Simulation summary

UCoBa₂O₆(110) slab (Fm3̄m), terminated by a half layer of O over Ba₂CoUO₂, from the bulk band edges
functional: HSE06 hybrid DFT
surface electron affinity: 3.16 eV

Cd₂MgS₃, (10-10) film, approximately 10 Å thick, {211} in cubic notation, with mercury replacing the outermost cadmium
functional: mTASK
electron affinity: 4.24 eV

Al4NP3 (R3m), (11-20) surface, 9.2 Å film
functional: DFT-LDA
surface electron affinity: 4.62 eV

MgBe2S3 (Cc), (33-1) surface, ending in S over MgBe2S, from the bulk band edges
functional: HSE06 hybrid DFT
surface electron affinity: 2.92 eV

GaAgTeS(011) slab (I2₁2₁2₁), terminated by Ag over Te, from the bulk band edges
functional: r2SCAN+rVV10
surface electron affinity: 4.27 eV

MgHN(110) slab (Ama2), 8.8 Å thick film
functional: WC
surface electron affinity: 2.44 eV

Rb8Fe2O7 (P21/c), (110) surface, ending in Rb over O and Rb, from the bulk band edges
functional: HSE06 hybrid DFT
surface electron affinity: -0.15 eV

Cu₂MgGeSe₄(100) slab (I4̄2m), 5.7 Å thick film
functional: PBEsol+D3
surface electron affinity: 3.38 eV